Simulation summary

monoclinic Ga2In2Se3Te3 in P2/m / vdW-DF3-opt1 (remark: doubtful: it relaxed to a cell whose proportions differ from the given one's by over 8%) / unit cell volume: 258.5 Å³ / number of atoms in the cell: 10 / volume per atom: 25.85 Å³
Y2Co17 in R-3m / r2SCAN meta-GGA / cell volume V (hexagonal axes): 715.9 Å³ / number of formula units Z: 3
tetragonal SrPtGe3 in I4mm / r2SCAN meta-GGA / unit-cell volume (10 atoms): 205.9 Å³
monoclinic Pb4CdSe2STe2 in Cm / r2SCAN meta-GGA / unit cell volume: 1180 Å³ / number of formula units Z: 4